DFT results

Task: estimate the DFT-PBEsol result for orthorhombic SSe2Sn4Te in Pmmm, orthorhombic.
Answer: unit cell volume (8 atoms) 214.8 Å³

Task: estimate the DFT-PBEsol result for cubic AlLi2Rh in F-43m, cubic.
Answer: unit cell volume (Z = 4) 212.3 Å³

Q: What does rVV10 give for trigonal In8SSe6W in P3m1, trigonal?
A: The unit cell volume (Z = 1) is 470.2 Å³.

Q: What does BEEF-vdW give for orthorhombic Ag3La2Mg3Y in Amm2, orthorhombic?
A: The unit cell volume (18 atoms) is 468.5 Å³.

Q: What does r²SCANh give for cubic Al2CaO4 in Fd-3m, cubic?
A: The unit cell volume is 598.1 Å³ and the number of atoms in the cell is 56.

Q: What does CHGNet 0.3.0 (machine-learned potential) give for Ta3V in P2/m?
A: The unit cell volume is 68.57 Å³ and the number of atoms in the cell is 4.

Q: What does DFT-PBEsol give for tetragonal Cl4MgZn in I-4, tetragonal (remark: doubtful)?
A: The unit cell volume is 334.0 Å³ and the number of formula units Z is 2.

Q: What does DFT-PBE give for Cd3ZnS2Se2 in Pm?
A: The unit cell volume is 210.6 Å³, the number of atoms in the cell is 8 and the volume per atom is 26.32 Å³.

Q: What does DFT-r2SCAN give for tetragonal Al2Pt7Sn in I4/mmm, tetragonal?
A: The unit cell volume (Z = 2) is 323.8 Å³ and the volume per atom is 16.19 Å³.

Task: estimate the DFT-PBEsol result for triclinic Cd2S3SeSn in P1, triclinic.
Answer: unit cell volume (Z = 1) 178.6 Å³

Q: What does MACE-MPA-0 (machine-learned potential) give for orthorhombic BGa2N5Sc2 in Imm2, orthorhombic?
A: The unit cell volume (Z = 2) is 227.6 Å³.

Q: What does DFT-r2SCAN give for orthorhombic AgB2F8Rb in Amm2, orthorhombic?
A: The unit cell volume is 376.1 Å³ and the number of formula units Z is 2.

Task: estimate the r²SCAN+rVV10 result for triclinic Cl4TcTl in P-1, triclinic.
Answer: unit cell volume (Z = 2) 316.4 Å³

Q: What does PET-OMat-S (machine-learned potential) give for tetragonal AgMg2Ni in P4/mmm, tetragonal?
A: The unit cell volume is 64.89 Å³, the number of formula units Z is 1 and the volume per atom is 16.22 Å³.

Task: estimate the DFT-PBEsol result for Al12Co2Ni in C2/m.
Answer: unit cell volume 445.9 Å³ and number of atoms in the cell 30

Task: estimate the HSE12 result for monoclinic Cu5Ru in Pm, monoclinic.
Answer: unit cell volume 73.59 Å³ and number of atoms in the cell 6

Q: What does DFT-r2SCAN give for cubic CuNaTe in P-43m, cubic?
A: The unit cell volume is 394.1 Å³ and the number of atoms in the cell is 12.

Task: estimate the DFT-HSE06 result for tetragonal Ge2HfO6 in P42/mnm, tetragonal.
Answer: unit cell volume 186.5 Å³ and number of atoms in the cell 18

Task: estimate the MACE-MPA-0 (machine-learned potential) result for Nb4Pt in Fmmm.
Answer: unit cell volume 352.3 Å³, number of formula units Z 4 and volume per atom 17.62 Å³

Task: estimate the CAM-B3LYP result for tetragonal Ge2LaNbO8 in I-4, tetragonal.
Answer: unit cell volume 271.7 Å³, number of atoms in the cell 24 and volume per atom 11.32 Å³

Q: What does r²SCAN+rVV10 give for tetragonal Ag2InTe4Tl in I-4, tetragonal?
A: The unit cell volume (Z = 2) is 544.0 Å³.

Q: What does DFT-r2SCAN give for cubic antiperovskite Ca3GeO?
A: The unit cell volume (Z = 1) is 104.1 Å³.

Q: What does r²SCAN+rVV10 give for orthorhombic MoS3SeTa in Pmc21, orthorhombic?
A: The unit cell volume (12 atoms) is 235.0 Å³.

Task: estimate the HISS result for Ir3Ru in P4/mmm.
Answer: unit cell volume (Z = 1) 54.56 Å³